Within r2SCAN, Ga3La2 (Cmce, no. 64) is found to have an average imaginary part of the interband relative permittivity (800–2500 nm) of 30.

Within r2SCAN, CaO10S3 (P21/c, no. 14) is found to have a root-mean-square displacement of Ca along one axis at 0 K of 0.052 Å, a root-mean-square displacement of S along one axis at 0 K of 0.046 Å and a root-mean-square displacement of O along one axis at 0 K of 0.069 Å.

double perovskite Ba2CaIrO6 was studied in r2SCAN, where its calculated minimum direct band gap equals 0.69 eV and its calculated fundamental gap including spin–orbit effects equals 0.58 eV.

IrNiRh (Imm2, no. 44) was studied in r2SCAN, where its unscreened Drude plasma frequency ħω_p equals 5.87 eV, its minimum unscreened ħω_p over polarizations equals 5.32 eV, its plasmonic quality factor −ε_1/ε_2 at 633 nm equals 0.89, its solar energy absorption of an opaque layer equals 21 %, its T_vis of a 10 nm film equals 11 % and its hyperbolic window width equals 0.00 eV.